Computed values

| Crystal | Space group | System | Theory | Remark | Defect formation energy at mid-gap [eV] |
|---|---|---|---|---|---|
| trigonal Mg2P2Zn | P3m1 | zinc-site lithium (Li_Zn), optimal growth conditions for forming the defect | r2SCAN with HSE06 band edges | - | 0.26 |
| thortveitite-type In2O7Si2 | - | oxygen-site nitrogen (N_O), 8j site at (0.23, 0.16, 0.22), most favorable growth conditions for the defect | r2SCAN with HSE06 band edges | further charges may be stable | 2.60 |
| SrCaSe2 | P4/nmm | La on Sr's site, in the growth that favours it most | r2SCAN+rVV10 with HSE06 band edges | further charges may be stable | -0.81 |
| tetragonal O3SrTi | P4mm | strontium-site lithium (Li_Sr), optimal growth conditions for forming the defect | r2SCAN with HSE06 band edges | By its imaginary polar vibration the perfect crystal would distort at 0 K, and these numbers are for the undistorted form | 0.98 |
| Zn4SeS3 | P-43m | N on Se's site, in the growth that favours it most | r2SCAN with HSE06 band edges | further charges may be stable | 1.49 |
| chalcopyrite AlCuSe2 | I-42d | aluminum-site silicon (Si_Al), optimal growth conditions for forming the defect | r2SCAN with HSE06 band edges | further charges may be stable | 0.88 |
| monoclinic F8Sn3 | P21/c | interstitial hydrogen atom (H_i), optimal growth conditions for forming the defect | r2SCAN+rVV10 with HSE06 band edges | - | 1.53 |
| rhombohedral FOSm | - | Mg replacing Sm, in the growth regime where the defect forms most readily | r2SCAN with HSE06 band edges | further charges may be stable | 0.78 |
| monoclinic Cl9In2Ta3 | C2/m | tantalum vacancy defect (Vac_Ta), 8j site at (0.13, 0.4, 0.14), most favorable growth conditions for the defect | r2SCAN+rVV10 with HSE06 band edges | further charges may be stable | 2.16 |
| Ca2Al2Sn2O9 | Pbcn | Ca vacancy, in the growth that favours it most | r2SCAN with HSE06 band edges | - | 3.02 |
| trigonal As2CaMg2 | P-3m1 | calcium-site lanthanum (La_Ca), optimal growth conditions for forming the defect | r2SCAN with HSE06 band edges | - | -0.34 |
| Ga7Se10 | R32 | As on Se's site, site 18f at 0.03 0.47 0.39, in the growth that favours it most | r2SCAN+rVV10 with HSE06 band edges | - | 0.45 |
| scheelite-type CrO4Sr | - | oxygen self-interstitial (O_i), optimal growth conditions for forming the defect | r2SCAN with HSE06 band edges | further charges may be stable | 2.74 |
| wurtzite BeSe | - | beryllium-site magnesium (Mg_Be), optimal growth conditions for forming the defect | r2SCAN with HSE06 band edges | - | 0.67 |
| double perovskite Ba2CaO6Te | - | oxygen vacancy defect (Vac_O), optimal growth conditions for forming the defect | r2SCAN with HSE06 band edges | further charges may be stable | 1.61 |
| triclinic Ag2CdGa2S8Zn3 | P1 | antisite cadmium on the zinc sublattice (Cd_Zn), Wyckoff site 1a, (x, y, z) = (0.49, 0.83, 0.76), atomic chemical potentials minimizing the defect formation energy | r2SCAN with HSE06 band edges | - | -0.02 |
| zinc-blende SeZn | - | selenium-site arsenic (As_Se), optimal growth conditions for forming the defect | r2SCAN with HSE06 band edges | further charges may be stable | 0.52 |
| 2H β-GaSe | - | selenium-site sulfur (S_Se), optimal growth conditions for forming the defect | r2SCAN+rVV10 with HSE06 band edges | - | 0.05 |
| monoclinic N6Zn | P21/c | nitrogen-site carbon (C_N), 4e site (0.41, 0.57, 0.82), in equilibrium with the decomposition products of the host | r2SCAN+rVV10 with HSE06 band edges | - | 0.15 |
| chalcopyrite ZnGeP2 | I-42d | C on P's site, in the growth that favours it most | r2SCAN with HSE06 band edges | - | 1.78 |
| trigonal BaO6Ta2 | P-31m | oxygen-site nitrogen (N_O), optimal growth conditions for forming the defect | r2SCAN with HSE06 band edges | further charges may be stable | 1.50 |
| orthorhombic CuInSe3Zr | Cmcm | indium-site tin (Sn_In), optimal growth conditions for forming the defect | r2SCAN with HSE06 band edges | - | 0.31 |
| trigonal N3Sc2Y | P-3m1 | yttrium-site zirconium (Zr_Y), optimal growth conditions for forming the defect | r2SCAN with HSE06 band edges | Its formation energy is below zero at every Fermi level, so either the crystal takes up this defect in bulk, or a competing phase that would limit it isn't listed | -0.92 |
| monoclinic Nb2O15P4 | P21 | interstitial hydrogen atom (H_i), optimal growth conditions for forming the defect | r2SCAN with HSE06 band edges | - | -0.71 |
| Ba2BiSbO6 | C2/m | Sm on Bi's site, in the growth that favours it most | r2SCAN with HSE06 band edges | - | 0.08 |
| cubic AlFeIrTi | F-43m | iron vacancy defect (Vac_Fe), optimal growth conditions for forming the defect | r2SCAN with HSE06 band edges | further charges may be stable | -0.07 |
| monoclinic CaO2 | C2/c | oxygen-site chlorine (Cl_O), in equilibrium with the host's decomposition products | r2SCAN with HSE06 band edges | - | 2.24 |
| monoclinic Bi2CaO4 | C2/c | oxygen-site chlorine (Cl_O), 8f site at (0.1, 0.06, 0.28), most favorable growth conditions for the defect | r2SCAN with HSE06 band edges | - | 0.84 |
| tetragonal As4BeMgSn2 | I-4 | beryllium-site aluminum (Al_Be), optimal growth conditions for forming the defect | r2SCAN+rVV10 with HSE06 band edges | - | 0.05 |
| tetragonal CuGaMg2S4 | I-42m | antisite magnesium on the copper sublattice (Mg_Cu), optimal growth conditions for forming the defect | r2SCAN with HSE06 band edges | - | 0.17 |
| monoclinic AgCdInSe3 | Cm | antisite cadmium on the indium sublattice (Cd_In), optimal growth conditions for forming the defect | r2SCAN+rVV10 with HSE06 band edges | further charges may be stable | 0.39 |
| monoclinic BrHK2O | P21/m | antisite bromine on the oxygen sublattice (Br_O), optimal growth conditions for forming the defect | r2SCAN with HSE06 band edges | - | 3.12 |